When TlSbTeO6 (space group P-31c) is calculated with r²SCAN, the total magnetic moment is 0.00 μB per formula unit.
When Pb2Ac2O7 (space group Fd-3m) is calculated with r2SCAN+rVV10, the total magnetic moment is 0.00 μB per formula unit.
When orthorhombic distrontium silicide (space group Pnma, #62) is calculated with HSEsol, the total magnetic moment is 0.00 μB per formula unit.
We ran r²SCAN on Sc2Fe3Sn (space group P-3m1, #164) and found that its total magnetic moment is 6.83 μB per formula unit.
When Mg16NbAl12 (space group I-43m, #217) is calculated with r²SCAN, the total magnetic moment is 0.00 μB per formula unit.
We ran r²SCAN on KLi6AsSe2 (space group R-3m, #166) and found that its total magnetic moment is 0.00 μB per formula unit.
When ReV2S2Se4 (space group P3m1) is calculated with TASK (remark: another spin order may be lower), the total magnetic moment is 2.60 μB per formula unit.
We ran HSE06 on Mn2FePtNi4Pd4 (space group P1, #1) (remark: another spin order may be lower) and found that its total magnetic moment is 16.65 μB per formula unit.
When (SOF3)(PF6) (space group Pnma, #62) is calculated with r2SCAN+rVV10, the total magnetic moment is 0.00 μB per formula unit.
When A-type Eu2O3 (space group P-3m1) is calculated with r²SCAN, the total magnetic moment is 12.0 μB per formula unit.
We ran HSE06 on AgMg2AlSe4 (space group I-42m, #121) and found that its total magnetic moment is 0.00 μB per formula unit.
We ran r2SCAN+rVV10 on magnesium niobate (MgNb2O6) (space group Pbcn, #60) and found that its total magnetic moment is 0.00 μB per formula unit.